Calculated properties

Task: estimate the PET-OMAD-S (machine-learned potential) result for rhombohedral Li<sub>3</sub>NbSe<sub>3</sub>Te (space group #160).
Answer: ΔH<sub>f</sub> -0.87 eV atom⁻¹

Q: What does DFT (r2SCAN) give for orthorhombic TiNiGe (space group #62)?
A: The ΔH<sub>f</sub> is -0.70 eV atom⁻¹.

Q: What does DFT (r2SCAN) give for tetragonal CaLuMn<sub>4</sub>Si<sub>4</sub> (space group #123)?
A: The ΔH<sub>f</sub> is -0.53 eV atom⁻¹.

Q: What does DFT (r2SCAN) give for orthorhombic TiPt<sub>2</sub> (space group #71)?
A: The ΔH<sub>f</sub> is -0.94 eV atom⁻¹.